Within r²SCAN, cubic Mg$_3$MoN$_4$ (space group I$\bar{4}$3m, No. 217) is found to have a volume of the conventional unit cell (64 atoms) of 646.4 Å³ and a volume per atom of 10.10 Å³.